Simulation summary

Task: estimate the r2SCAN meta-GGA result for Sr3Cu2Zn2As4 (P-3m1, no. 164).
Answer: shear modulus 42.1 GPa, Young's modulus 103 GPa, Poisson ratio 0.23, density 5.54 g/cm³, hydrostatic bulk modulus 62.2 GPa and universal anisotropy index 0.27

Q: What does r2SCAN meta-GGA give for La2Ni3Ga (P6_3/mmc, no. 194)?
A: The shear modulus is 15.9 GPa, the Young's modulus is 44.8 GPa, the Poisson ratio is 0.41, the density is 7.16 g/cm³, the hydrostatic bulk modulus is 83.6 GPa and the universal anisotropy index is 1.2.

Task: estimate the r2SCAN meta-GGA result for K2NaH2IO6·4H2O (P-1, no. 2).
Answer: shear modulus 12 GPa and Young's modulus 33 GPa

Q: What does r2SCAN meta-GGA give for FePt3Sb8 (P2/m)?
A: The shear modulus is 53.9 GPa, the Young's modulus is 138 GPa, the Poisson ratio is 0.27, the density is 9.64 g/cm³, the hydrostatic bulk modulus is 101 GPa and the universal anisotropy index is 1.3.

Q: What does r2SCAN meta-GGA give for Ba3Tb4O9 (R32)?
A: The shear modulus is 49 GPa and the Young's modulus is 129 GPa.

Q: What does r2SCAN meta-GGA give for Y2Si (C2/m, no. 12)?
A: The shear modulus is 41.2 GPa, the Young's modulus is 101 GPa, the Poisson ratio is 0.23, the density is 4.42 g/cm³, the hydrostatic bulk modulus is 61.4 GPa and the universal anisotropy index is 0.37.

Q: What does r2SCAN+rVV10 give for ordered Sn0.25Si0.75 (P-4m2, no. 115)?
A: The shear modulus is 52 GPa and the Young's modulus is 128 GPa.

Q: What does r2SCAN+rVV10 give for Ba3La2Ge2S4 (R-3m, no. 166)?
A: The shear modulus is 28 GPa and the Young's modulus is 72 GPa.

Q: What does r2SCAN meta-GGA give for RbBa3BiZn2Ge3O14 (P2_1, no. 4)?
A: The shear modulus is 29 GPa and the Young's modulus is 76 GPa.

Q: What does r2SCAN meta-GGA give for TiV2Mn (Immm, no. 71)?
A: The shear modulus is 47.9 GPa, the Young's modulus is 133 GPa, the Poisson ratio is 0.38, the density is 6.45 g/cm³, the hydrostatic bulk modulus is 190 GPa and the universal anisotropy index is 6.8.

Q: What does r2SCAN meta-GGA give for SrRuAl4 (Pmma, no. 51)?
A: The shear modulus is 42.4 GPa, the Young's modulus is 103 GPa, the Poisson ratio is 0.21, the density is 4.08 g/cm³, the hydrostatic bulk modulus is 57.3 GPa and the universal anisotropy index is 0.66.

Task: estimate the r2SCAN+U result for PbCo3(P2O7)2 (P2_1/c, no. 14).
Answer: shear modulus 46.8 GPa, Young's modulus 121 GPa, Poisson ratio 0.30, density 4.71 g/cm³, hydrostatic bulk modulus 97.3 GPa and universal anisotropy index 0.27

Q: What does r2SCAN+rVV10 give for 1T-platinum disulfide (P-3m1, no. 164)?
A: The shear modulus is 35 GPa and the Young's modulus is 86 GPa.

Task: estimate the r2SCAN meta-GGA result for InZr3N2 (P6_3/mmc, no. 194).
Answer: shear modulus 103 GPa and Young's modulus 258 GPa

Task: estimate the r2SCAN meta-GGA result for Sr2Ga2Si (C2/m, no. 12).
Answer: shear modulus 32.2 GPa, Young's modulus 77.8 GPa, Poisson ratio 0.21, density 4.29 g/cm³, hydrostatic bulk modulus 43.1 GPa and universal anisotropy index 0.96

Q: What does r2SCAN+rVV10 give for C4H10O6Zn (C2/c)?
A: The shear modulus is 8.2 GPa, the Young's modulus is 21.5 GPa, the Poisson ratio is 0.31, the density is 2.02 g/cm³, the hydrostatic bulk modulus is 13.5 GPa and the universal anisotropy index is 2.9.

Q: What does r2SCAN+rVV10 give for C13H22B2N2Zn (P-1, no. 2)?
A: The shear modulus is 4.2 GPa, the Young's modulus is 11.1 GPa, the Poisson ratio is 0.34, the density is 1.40 g/cm³, the hydrostatic bulk modulus is 10.6 GPa and the universal anisotropy index is 3.8.

Q: What does r2SCAN+rVV10 give for Ca3MgSc3Te8 (R-3m, no. 166)?
A: The shear modulus is 29.8 GPa, the Young's modulus is 73.9 GPa, the Poisson ratio is 0.24, the density is 4.85 g/cm³, the hydrostatic bulk modulus is 47.2 GPa and the universal anisotropy index is 0.73.

Task: estimate the r2SCAN meta-GGA result for wurtz-stannite Li2CdGeO4.
Answer: shear modulus 37.2 GPa, Young's modulus 97.2 GPa, Poisson ratio 0.31, density 4.70 g/cm³, hydrostatic bulk modulus 78.2 GPa and universal anisotropy index 0.44

Task: estimate the r2SCAN meta-GGA result for Ta3CuAl2C (Fd-3m, no. 227).
Answer: shear modulus 142 GPa, Young's modulus 347 GPa, Poisson ratio 0.22, density 11.3 g/cm³, hydrostatic bulk modulus 207 GPa and universal anisotropy index 0.06

Task: estimate the r2SCAN meta-GGA result for Sr2Rh4GeSb3 (P-4m2, no. 115).
Answer: shear modulus 29.6 GPa, Young's modulus 80.7 GPa, Poisson ratio 0.36, density 8.01 g/cm³, hydrostatic bulk modulus 95.7 GPa and universal anisotropy index 1.3

Q: What does r2SCAN meta-GGA give for ε-cobalt (P4_132, no. 213)?
A: The shear modulus is 74.1 GPa, the Young's modulus is 200 GPa, the Poisson ratio is 0.35, the density is 8.97 g/cm³, the hydrostatic bulk modulus is 219 GPa and the universal anisotropy index is 0.56.
In experiments on Co (P63/mmc), the shear modulus is 76.5 GPa, the Young's modulus is 209 GPa (298 K) and the bulk modulus is 199 GPa. In experiments on Co (hcp, P63/mmc), the Poisson's ratio is 0.311 (polycrystal). In experiments on Co (hexagonal, P63/mmc), the density is 8.9 g/cm³ (298 K).

Q: What does r2SCAN meta-GGA give for Ba2Si3O8 (P21)?
A: The shear modulus is 34.7 GPa, the Young's modulus is 87.9 GPa, the Poisson ratio is 0.27, the density is 3.96 g/cm³, the hydrostatic bulk modulus is 62.3 GPa and the universal anisotropy index is 0.21.
Experimentally, Ba2Si3O8 (orthorhombic) has a density of 3.93 g/cm³.

Task: estimate the r2SCAN meta-GGA result for Nb3VSn2C2 (P3m1).
Answer: shear modulus 77.3 GPa, Young's modulus 198 GPa, Poisson ratio 0.28, density 8.00 g/cm³, hydrostatic bulk modulus 149 GPa and universal anisotropy index 0.52